Computed values

Task: estimate the HSE06 with spin–orbit coupling result for hole transport in PtCuAsS2 in Cmc21, no. 36.
Answer: highest power factor over relaxation time (with a coefficient of at least 100 microvolt per K, 600 K) 8.4 ×10¹⁰ W/(m K² s)

Q: What does HSE06 with spin–orbit coupling give for hole transport in orthorhombic AgCsCl2?
A: The highest power factor over relaxation time (300 K) is 21 ×10¹⁰ W/(m K² s), the highest power factor over relaxation time (600 K) is 40 ×10¹⁰ W/(m K² s) and the highest power factor over relaxation time (900 K) is 54 ×10¹⁰ W/(m K² s).

Task: estimate the HSE06 with spin–orbit coupling result for electrons in Ba2MgSbAs in Cmc21.
Answer: highest power factor over relaxation time (300 K) 5.0 ×10¹⁰ W/(m K² s), highest power factor over relaxation time (600 K) 15 ×10¹⁰ W/(m K² s) and highest power factor over relaxation time (900 K) 27 ×10¹⁰ W/(m K² s)

Task: estimate the HSE06 with spin–orbit coupling result for electron transport in Mg6Se5S in C2/m, no. 12.
Answer: highest power factor over relaxation time (300 K) 7.1 ×10¹⁰ W/(m K² s), highest power factor over relaxation time (600 K) 20 ×10¹⁰ W/(m K² s) and highest power factor over relaxation time (900 K) 36 ×10¹⁰ W/(m K² s)

Q: What does r2SCAN with spin–orbit coupling give for electron transport in SnTiS3 in Pnma, no. 62 (remark: The undoped crystal's own electrons and holes change the coefficient by 10 μV/K or more up to 10¹⁹ per cm³ at 600 K and up to 10²⁰ at 900 K, and the second set's often at heavier doping and lower temperature too. Those values, of which some even have their sign reversed, hang on the gap, and on giving electrons and holes the same relaxation time. r2SCAN usually makes a gap too narrow. HSE06 gives these bands a gap of 0.82 eV)?
A: The highest power factor over relaxation time (300 K) is 12 ×10¹⁰ W/(m K² s), the highest power factor over relaxation time (600 K) is 29 ×10¹⁰ W/(m K² s) and the highest power factor over relaxation time (900 K) is 44 ×10¹⁰ W/(m K² s).

Task: estimate the HSE06 with spin–orbit coupling result for holes in Bi2GeTe4 in R-3m.
Answer: highest power factor over relaxation time (300 K) 16 ×10¹⁰ W/(m K² s), highest power factor over relaxation time (600 K) 42 ×10¹⁰ W/(m K² s) and highest power factor over relaxation time (900 K) 67 ×10¹⁰ W/(m K² s)

Task: estimate the r2SCAN with spin–orbit coupling result for electrons in AgSn2(PO4)3 in R-3c.
Answer: highest power factor over relaxation time (300 K) 2.7 ×10¹⁰ W/(m K² s), highest power factor over relaxation time (600 K) 7.4 ×10¹⁰ W/(m K² s) and highest power factor over relaxation time (900 K) 13 ×10¹⁰ W/(m K² s)

Task: estimate the HSE06 with spin–orbit coupling result for electron transport in AlInAg2O4 in P-3m1, no. 164.
Answer: highest power factor over relaxation time (300 K) 2.7 ×10¹⁰ W/(m K² s), highest power factor over relaxation time (600 K) 7.2 ×10¹⁰ W/(m K² s) and highest power factor over relaxation time (900 K) 12 ×10¹⁰ W/(m K² s)

Task: estimate the HSE06 with spin–orbit coupling result for hole transport in zirconium diselenide in P63mc, no. 186.
Answer: highest power factor over relaxation time (300 K) 7.3 ×10¹⁰ W/(m K² s), highest power factor over relaxation time (600 K) 21 ×10¹⁰ W/(m K² s) and highest power factor over relaxation time (900 K) 34 ×10¹⁰ W/(m K² s)

Q: What does HSE06 with spin–orbit coupling give for hole transport in SrGe3S4 in Pm, no. 6?
A: The highest power factor over relaxation time (300 K) is 6.8 ×10¹⁰ W/(m K² s), the highest power factor over relaxation time (600 K) is 16 ×10¹⁰ W/(m K² s) and the highest power factor over relaxation time (900 K) is 27 ×10¹⁰ W/(m K² s).

Task: estimate the r2SCAN with spin–orbit coupling result for electron transport in TaCu2AgS4 in P-42m, no. 111.
Answer: highest power factor over relaxation time (300 K) 12 ×10¹⁰ W/(m K² s), highest power factor over relaxation time (600 K) 24 ×10¹⁰ W/(m K² s) and highest power factor over relaxation time (900 K) 29 ×10¹⁰ W/(m K² s)

Q: What does r2SCAN with spin–orbit coupling give for hole transport in CaSr2PN in P4/mmm, no. 123 (remark: The undoped crystal's own electrons and holes change the coefficient by 10 μV/K or more up to 10¹⁹ per cm³ at 900 K, and the second set's often at heavier doping and lower temperature too. Those values hang on the gap, and on giving electrons and holes the same relaxation time. r2SCAN usually makes a gap too narrow. HSE06 gives these bands a gap of 1.06 eV)?
A: The highest power factor over relaxation time (with a coefficient of at least 100 microvolt per K, 600 K) is 19 ×10¹⁰ W/(m K² s).

Q: What does HSE06 with spin–orbit coupling give for electron transport in AlInSb2 in I-42d, no. 122?
A: The highest power factor over relaxation time (with a coefficient of at least 100 microvolt per K, 300 K) is 13 ×10¹⁰ W/(m K² s) and the highest power factor over relaxation time (with a coefficient of at least 100 microvolt per K, 600 K) is 48 ×10¹⁰ W/(m K² s).

Q: What does r2SCAN with spin–orbit coupling give for hole transport in AgSrSeF in P4/nmm, no. 129?
A: The highest power factor over relaxation time (with a coefficient of at least 100 microvolt per K, 300 K) is 7.9 ×10¹⁰ W/(m K² s).

Task: estimate the HSE06 with spin–orbit coupling result for hole transport in zinc tin phosphide in P-4m2, no. 115.
Answer: highest power factor over relaxation time (with a coefficient of at least 100 microvolt per K, 300 K) 13 ×10¹⁰ W/(m K² s)

Q: What does r2SCAN with spin–orbit coupling give for hole transport in Cd3Mg2Se5 in I-4m2, no. 119?
A: The highest power factor over relaxation time (300 K) is 6.0 ×10¹⁰ W/(m K² s), the highest power factor over relaxation time (600 K) is 17 ×10¹⁰ W/(m K² s) and the highest power factor over relaxation time (900 K) is 34 ×10¹⁰ W/(m K² s).

Task: estimate the HSE06 with spin–orbit coupling result for electron transport in hexagonal strontium nickelate in P63/mmc, no. 194.
Answer: highest power factor over relaxation time (300 K) 26 ×10¹⁰ W/(m K² s), highest power factor over relaxation time (600 K) 47 ×10¹⁰ W/(m K² s) and highest power factor over relaxation time (900 K) 53 ×10¹⁰ W/(m K² s)

Task: estimate the HSE06 with spin–orbit coupling result for electron transport in Pd2As in Cmc21, no. 36.
Answer: highest power factor over relaxation time (300 K) 0.61 ×10¹⁰ W/(m K² s), highest power factor over relaxation time (600 K) 0.40 ×10¹⁰ W/(m K² s) and highest power factor over relaxation time (900 K) 0.16 ×10¹⁰ W/(m K² s)

Q: What does r2SCAN with spin–orbit coupling give for holes in BiGa3(BO3)4 in R32?
A: The highest power factor over relaxation time (300 K) is 11 ×10¹⁰ W/(m K² s), the highest power factor over relaxation time (600 K) is 21 ×10¹⁰ W/(m K² s) and the highest power factor over relaxation time (900 K) is 27 ×10¹⁰ W/(m K² s).

Q: What does HSE06 with spin–orbit coupling give for hole transport in copper tungsten selenide in P-42m, no. 111?
A: The highest power factor over relaxation time (with a coefficient of at least 100 microvolt per K, 300 K) is 15 ×10¹⁰ W/(m K² s).

Q: What does r2SCAN with spin–orbit coupling give for hole transport in CrLa2O6 in C2/c, no. 15?
A: The highest power factor over relaxation time (300 K) is 20 ×10¹⁰ W/(m K² s), the highest power factor over relaxation time (600 K) is 21 ×10¹⁰ W/(m K² s) and the highest power factor over relaxation time (900 K) is 20 ×10¹⁰ W/(m K² s).

Task: estimate the r2SCAN with spin–orbit coupling result for electron transport in boron subarsenide (B6As).
Answer: highest power factor over relaxation time (300 K) 11 ×10¹⁰ W/(m K² s), highest power factor over relaxation time (600 K) 34 ×10¹⁰ W/(m K² s) and highest power factor over relaxation time (900 K) 63 ×10¹⁰ W/(m K² s)

Q: What does r2SCAN with spin–orbit coupling give for hole transport in Cd2P3I in C2/c, no. 15?
A: The highest power factor over relaxation time (300 K) is 10 ×10¹⁰ W/(m K² s), the highest power factor over relaxation time (600 K) is 27 ×10¹⁰ W/(m K² s) and the highest power factor over relaxation time (900 K) is 38 ×10¹⁰ W/(m K² s).

Task: estimate the HSE06 with spin–orbit coupling result for electron transport in SnZn2GeN4 in I-4, no. 82.
Answer: highest power factor over relaxation time (300 K) 1.6 ×10¹⁰ W/(m K² s), highest power factor over relaxation time (600 K) 4.5 ×10¹⁰ W/(m K² s) and highest power factor over relaxation time (900 K) 8.1 ×10¹⁰ W/(m K² s)

Q: What does r2SCAN with spin–orbit coupling give for holes in SiTeS in P21/c?
A: The highest power factor over relaxation time (300 K) is 13 ×10¹⁰ W/(m K² s), the highest power factor over relaxation time (600 K) is 19 ×10¹⁰ W/(m K² s) and the highest power factor over relaxation time (900 K) is 22 ×10¹⁰ W/(m K² s).

Task: estimate the HSE06 with spin–orbit coupling result for electron transport in GaReSi in P4/nmm, no. 129.
Answer: highest power factor over relaxation time (with a coefficient of at least 100 microvolt per K, 300 K) 14 ×10¹⁰ W/(m K² s)

Q: What does r2SCAN with spin–orbit coupling give for electron transport in AlSc2F9 in P-3m1, no. 164 (remark: The electrons are so heavy that they may hop rather than move in bands, which the calculation assumes)?
A: The highest power factor over relaxation time (300 K) is 29 ×10¹⁰ W/(m K² s), the highest power factor over relaxation time (600 K) is 36 ×10¹⁰ W/(m K² s) and the highest power factor over relaxation time (900 K) is 37 ×10¹⁰ W/(m K² s).

Q: What does HSE06 with spin–orbit coupling give for hole transport in orthorhombic inverse perovskite Ca3SiO in Pnma, no. 62?
A: The highest power factor over relaxation time (600 K) is 26 ×10¹⁰ W/(m K² s) and the highest power factor over relaxation time (900 K) is 45 ×10¹⁰ W/(m K² s).

Task: estimate the r2SCAN with spin–orbit coupling result for hole transport in Cr2MgSrO8 in P-3m1, no. 164.
Answer: highest power factor over relaxation time (300 K) 8.2 ×10¹⁰ W/(m K² s), highest power factor over relaxation time (600 K) 18 ×10¹⁰ W/(m K² s) and highest power factor over relaxation time (900 K) 27 ×10¹⁰ W/(m K² s)

Q: What does r2SCAN with spin–orbit coupling give for electrons in RbSnIO6 in P6322?
A: The highest power factor over relaxation time (300 K) is 3.3 ×10¹⁰ W/(m K² s), the highest power factor over relaxation time (600 K) is 9.0 ×10¹⁰ W/(m K² s) and the highest power factor over relaxation time (900 K) is 15 ×10¹⁰ W/(m K² s).

Q: What does HSE06 with spin–orbit coupling give for electron transport in Ga2SiSe in I-42d, no. 122?
A: The highest power factor over relaxation time (300 K) is 17 ×10¹⁰ W/(m K² s), the highest power factor over relaxation time (600 K) is 61 ×10¹⁰ W/(m K² s) and the highest power factor over relaxation time (900 K) is 120 ×10¹⁰ W/(m K² s).

Q: What does r2SCAN with spin–orbit coupling give for hole transport in calcium scandate in Cmcm, no. 63?
A: The highest power factor over relaxation time (300 K) is 11 ×10¹⁰ W/(m K² s), the highest power factor over relaxation time (600 K) is 23 ×10¹⁰ W/(m K² s) and the highest power factor over relaxation time (900 K) is 34 ×10¹⁰ W/(m K² s).